DFT results

formula, space group, functional, result
barium nitridoborate, "Immm, #71", DFT-r2SCAN, mean atoms-in-molecules (AIM) basin volume for Ba 26.3 Å3; mean atoms-in-molecules (AIM) basin volume for B 3.8 Å3; mean atoms-in-molecules (AIM) basin volume for N 21.0 Å3
CsCrP2Se6S, C2, r2SCAN+rVV10, mean atoms-in-molecules (AIM) basin volume for Cs 38.2 Å3; mean atoms-in-molecules (AIM) basin volume for Cr 10.8 Å3; mean atoms-in-molecules (AIM) basin volume for P 14.2 Å3; mean atoms-in-molecules (AIM) basin volume for Se 33.5 Å3; mean atoms-in-molecules (AIM) basin volume for S 26.8 Å3
YAu4Ge2, Cmmm, DFT-r2SCAN, mean atoms-in-molecules (AIM) basin volume for Y 16.5 Å3; mean atoms-in-molecules (AIM) basin volume for Au 21.1 Å3; mean atoms-in-molecules (AIM) basin volume for Ge 16.9 Å3
Rb3RuO5, "P3121, #152", DFT-r2SCAN, mean atoms-in-molecules (AIM) basin volume for Rb 25.6 Å3; mean atoms-in-molecules (AIM) basin volume for Ru 10.7 Å3; mean atoms-in-molecules (AIM) basin volume for O 17.1 Å3